According to r2SCAN+U, Li2V3O6 in P1 has a density-of-states mass of conduction electrons of 21 m0, a Nc at room temperature of 2.4e+21 per cm³, a ΔE to next CB (same spin) of 0.06 eV, a mh* of 5.1 m0, a density of states effective mass of holes of 7.5 m0 and an effective density of states for holes at room temperature of 5.2e+20 per cm³.
According to rev-vdW-DF2, YGa3 in Pm-3m (remark: doubtful) has an electronic density of states near the Fermi level (within about 0.2 eV) of 0.422 states/eV per atom and an average band velocity magnitude at EF of 6.889 10⁵ m/s.
According to r²SCAN, Ba3Mg3Zn8 in Immm has a mean atomic volume of 23.8 Å³/atom.
At the r²SCAN level, Li4Pt in I4/m shows a zz component of the Li electric-field-gradient tensor in its principal axis system of 0.12 ×10²¹ V/m², an EFG asymmetry parameter η at the Li site of 0.55, an absolute value of eQV_zz/h at the lithium nucleus of 0.112 MHz and a position of the highest-frequency peak in the lithium NQR spectrum of 0.059 MHz.
At the r2SCAN+rVV10 level, C4H12O14P2Zn in P-1 shows a single-axis rms displacement u_rms (Zn, 298 K) of 0.109 Å, a single-axis rms displacement u_rms (H, 298 K) of 0.186 Å, a single-axis rms displacement u_rms (C, 298 K) of 0.136 Å, a single-axis rms displacement u_rms (P, 298 K) of 0.103 Å and a single-axis rms displacement u_rms (O, 298 K) of 0.145 Å.
According to r2SCAN+U, Pu7SiCl12 in R-3 has a Si atomic magnetic moment μ(Si) of -0.18 μB.
At the r²SCAN level, YRh2 in Fd-3m shows a G of 66 GPa and a modulus of elasticity in tension of 175 GPa.
At the r²SCAN level, Ca2OsIO6 in C2/m shows an average atomic basin volume of calcium from Bader analysis of 12.2 Å^3, an average atomic basin volume of osmium from Bader analysis of 9.4 Å^3, an average atomic basin volume of iodine from Bader analysis of 32.4 Å^3 and an average atomic basin volume of oxygen from Bader analysis of 13.7 Å^3.
According to r²SCAN, the (100) surface plane of Sc2Rh5P2 in P4/mmm (terminated by Sc2Rh2 over Rh3P2 and, on the other side, terminated by Rh3P2 over Sc2Rh2) has a surface energy averaged over both terminations of 2.16 J/m^2 and a half the trace of the mean surface stress tensor (tensile positive) of 2.1 N/m.
According to r2SCAN+rVV10, NaInGeTe4 in I-4 has an absolute value of eQV_zz/h at the indium nucleus of 179 MHz, a position of the highest-frequency peak in the indium NQR spectrum of 29.8 MHz, a zz component of the Ge electric-field-gradient tensor in its principal axis system of 0.75 ×10²¹ V/m², an EFG asymmetry parameter η at the Ge site of 0.00, an absolute value of eQV_zz/h at the germanium nucleus of 3.54 MHz and a position of the highest-frequency peak in the germanium NQR spectrum of 0.590 MHz.
At the HSE level, the (101) surface plane of In2GeSe in I-42d (terminated by a half-occupied layer of In over Se, from the bulk band edges) shows a surface ionisation energy of 5.08 eV.
According to r²SCAN, MnPdAs6 in C2/m has a partial DOS of Mn 3d states at EF per eV and Mn atom of 0.99, a partial DOS of Pd 4d states at EF per eV and Pd atom of 0.28, a partial DOS of As 4s states at EF per eV and As atom of 0.053 and a partial DOS of As 4p states at EF per eV and As atom of 0.25.
According to r2SCAN+SOC, p-type transport in CuSnSeF in P4/nmm (remark: The undoped crystal's own electrons and holes change the coefficient by 10 μV/K or more up to 10¹⁸ per cm³ at 600 K and up to 10¹⁹ at 900 K, and the second set's often at heavier doping and lower temperature too. Those values, of which some even have their sign reversed, hang on the gap, and on giving electrons and holes the same relaxation time. r2SCAN usually makes a gap too narrow. HSE06 gives these bands a gap of 1.23 eV) has a Seebeck coefficient S at T = 900 K and doping concentration 1e+18 cm⁻³ of -72 μV K⁻¹, a Seebeck coefficient S at T = 900 K and doping concentration 1e+19 cm⁻³ of 418 μV K⁻¹, a Seebeck coefficient S at T = 900 K and doping concentration 1e+20 cm⁻³ of 352 μV K⁻¹ and a Seebeck coefficient S at T = 900 K and doping concentration 1e+21 cm⁻³ of 157 μV K⁻¹.
According to r²SCAN, CuGaS2 in Pca21 has a G of 39 GPa and a modulus of elasticity in tension of 102 GPa.
At the r²SCAN level, Co13Ga3 in Amm2 shows a calculated energy band gap of 0.00 eV.
At the r2SCAN+rVV10 level, Ta2PdSe4S2 in C2/m shows a zz component of the Ta electric-field-gradient tensor in its principal axis system of 12.3 ×10²¹ V/m², an EFG asymmetry parameter η at the Ta site of 0.95, an absolute value of eQV_zz/h at the tantalum nucleus of 944 MHz, a position of the highest-frequency peak in the tantalum NQR spectrum of 182 MHz, a zz component of the S electric-field-gradient tensor in its principal axis system of 6.02 ×10²¹ V/m² and an EFG asymmetry parameter η at the S site of 0.26.
At the HSE level, sulfur-site chlorine (Cl_S) in zinc-blende CdS (remark: further charges may be stable) shows a (0/+) thermodynamic transition level above the valence band edge of 2.08 eV and a (0/+) thermodynamic transition level below the conduction band edge of 0.03 eV. Experiment gives CdS (P63mc) a defect level below the conduction band of 32.7 meV (for Cl, donor).
At the r2SCAN+SOC level, p-type transport in Li2TeO3 in C2/c shows a Seebeck coefficient S at room temperature and doping concentration 1e+18 cm⁻³ of 692 μV K⁻¹, a Seebeck coefficient S at room temperature and doping concentration 1e+19 cm⁻³ of 494 μV K⁻¹, a Seebeck coefficient S at room temperature and doping concentration 1e+20 cm⁻³ of 298 μV K⁻¹ and a Seebeck coefficient S at room temperature and doping concentration 1e+21 cm⁻³ of 121 μV K⁻¹.
According to HSE06+SOC, AgCuAl2Se4 in I-42m has a thermopower S (undoped, T = 900 K) of -673 μV K⁻¹.
According to r²SCAN, ScRu2Sb in Fm-3m has a G of 115 GPa, a modulus of elasticity in tension of 289 GPa, a Poisson's ratio (μ) of 0.26, a calculated density of 9.59 g cm⁻³, a bulk modulus (K) of 198 GPa and a universal anisotropic index of 0.01.
At the r²SCAN level, NaCm(SO4)2 in P-1 shows a mh* (14° from c) of 4.8 m0, a hole mass 14° off the (010) normal of 18 m0 and a mh* (3° from a) of 30 m0.
According to r²SCAN, Sc4Se3S2 in C2/m has a bulk modulus K of 66 GPa.
According to r²SCAN, Sc6Sn2N in P-3m1 has a calculated energy band gap of 0.00 eV.
At the r²SCAN level, Ba2CaAg2 in P4/mbm shows an absolute value of eQV_zz/h at the calcium nucleus of 0.432 MHz, a position of the highest-frequency peak in the calcium NQR spectrum of 0.093 MHz, a zz component of the Ag electric-field-gradient tensor in its principal axis system of 5.04 ×10²¹ V/m² and an EFG asymmetry parameter η at the Ag site of 0.04.
According to r2SCAN+SOC, Co3RhAs4 in Pm has a spin part of the magnetisation of 0.15 T.
According to r2SCAN+U, CsCeSn2Cl8 in P-1 has a calculated lowest direct bandgap of 2.12 eV and a calculated electronic band gap Eg with SOC included of 2.04 eV.
According to r2SCAN+rVV10, IrTaNbO7 in Cm has a net magnetization of 0.01 Bohr magnetons per atom.
According to r²SCAN, LaYSb2O8 in I-4 has a zz component of the La electric-field-gradient tensor in its principal axis system of -2.92 ×10²¹ V/m², an EFG asymmetry parameter η at the La site of 0.00, an absolute value of eQV_zz/h at the lanthanum nucleus of 14.6 MHz, a position of the highest-frequency peak in the lanthanum NQR spectrum of 3.12 MHz, a zz component of the Y electric-field-gradient tensor in its principal axis system of -0.113 ×10²¹ V/m² and an EFG asymmetry parameter η at the Y site of 0.00.
At the PBEsol+DMFT at 600 K level, Ti4CO5 in C2/m shows a magnetic-ion contribution to the states at the poorer edge of the DMFT gap (0 if there is no gap or a wide band sets it) of 0.00 %.
According to r2SCAN+rVV10 with HSE06 band edges, LaVO4(010) [P21/c] with a NdSe(100) [Fm-3m] overlayer (remark: this method failed a lab check: a barrier's change between two metals on one substrate; 4f levels left out) has an n-type Schottky barrier height of 0.604 eV and a p-type Schottky barrier height of 4.51 eV.
At the r2SCAN+D3(BJ) level, a sheet of Hf3Se4Te2 in C2/m (2 layers) shows an energy of cleavage of 0.34 J/m^2.
According to r²SCAN, the (10-11) surface plane of La2Ni3Ru in R-3m (terminated by a half-occupied layer of Ni over La) has a surface energy σ of 1.24 J/m^2.